Computed values

SrMnHfN3 in P21/m by DFT (r2SCAN) -> mean Mn spin magnetic moment including the spin polarization it induces 3.21 μ_B
MgMnGaO4 in P4122 by r²SCAN+U -> electron band mass 3.10 mₑ
monoclinic ordered Ba₁.₅Sr₀.₅Ag₂S₃ in Cm, No. 8 by hybrid DFT (HSE06) -> lowest optical-branch frequency at the BZ center (negative for an imaginary mode) 39.41 cm-1
BaAgTe2 in P4/nmm by r²SCAN+rVV10 -> 5p orbital population per Te atom (occupied states) 4.9, Te 5p-band center vs. EF (occupied states) -3.39 eV
ZnGaAlSe4 in I-4 by r²SCAN with spin–orbit coupling -> spin-orbit split-off energy 0.36 eV, spin-orbit-induced spin splitting in the valence band 0.00 meV, conduction-band spin splitting Δc 0.00 meV, conduction-band spin-splitting coefficient α 0.08 eV Å
rhombohedral Mg₂Zn₃Ge in R3̄m, No. 166 by DFT (r2SCAN) -> electronic DOS at the Fermi energy 0.29 per eV per atom
NbAs in I41md by DFT (r2SCAN) -> solar absorptance of an opaque sample 49 %, VLT (10 nm film) 23 %, width of the photon-energy range with hyperbolic dispersion 0.00 eV, average imaginary part of the interband relative permittivity (800–2500 nm) 27
Pm-3m TmMg(110) on P63/mmc AuSn(0001) by r²SCAN+rVV10 -> shortest nearest-neighbor distance across the interface 2.63 Å
orthorhombic Mg₃InBi in Cmcm, No. 63 by r²SCAN+rVV10 -> dNN(Mg–Bi) 3.03 Å, dNN(Mg–In) 3.06 Å
fergusonite LuNbO4 in C2/c, Ti on Nb's site by r²SCAN with HSE06 band edges -> unpaired electron count at charge +1 0.00, unpaired electron count at charge 0 1, unpaired electron count at charge -1 0.00
wurtzite-kesterite Cu₂ZnSiS₄, Si antisite on the Zn site (Si_Zn) by r²SCAN with HSE06 band edges (remark: further charges may be stable) -> ε(2+/0) − Ev 1.26 eV, Ec − ε(2+/0) 1.79 eV, ε(0/2-) − Ev 2.51 eV, Ec − ε(0/2-) 0.54 eV, ε(2-/3-) − Ev 2.76 eV, Ec − ε(2-/3-) 0.29 eV
monoclinic Ni₂V₂O₇ in C2/m, No. 12 by r²SCAN+U -> Néel temperature 7.0 K, T_MFA 13 K, θCW 2.5 K, magnon energy bandwidth 5.6 meV, maximum magnon velocity 1.0 km s⁻¹, slowest magnon speed 0.46 km s⁻¹
K2MgH4 in I4/mmm, H vacancy, site 4e at 0 0 0.15, in equilibrium with the phases into which the crystal would decompose by r²SCAN with HSE06 band edges -> formation energy in the +1 charge state with the Fermi level at the valence band maximum -1.99 eV, formation energy in the 0 charge state with the Fermi level at the valence band maximum 0.71 eV, formation energy in the -1 charge state with the Fermi level at the valence band maximum 4.87 eV
melt-quenched amorphous C78H16Si6 (ρ = 2.163 g/cm³) by r²SCAN+rVV10 (remark: a learned potential made the glass) -> constant-volume specific heat (harmonic approximation, 100 K) 0.161 J/g·K, constant-volume specific heat (harmonic approximation, 150 K) 0.320 J/g·K, constant-volume specific heat (harmonic approximation, 200 K) 0.490 J/g·K, constant-volume specific heat (harmonic approximation, 250 K) 0.659 J/g·K, constant-volume specific heat (harmonic approximation, 300 K) 0.819 J/g·K, constant-volume specific heat (harmonic approximation, 400 K) 1.10 J/g·K
CsRbKH3 in P21/m by r²SCAN+rVV10 -> dNN(K–H) 2.68 Å, dNN(Rb–H) 2.88 Å, dNN(Cs–H) 3.18 Å
monoclinic GaNbO₄ in C2/m, No. 12 by DFT (r2SCAN) -> avg. distance from Nb to its 6 NNs 2.019 Å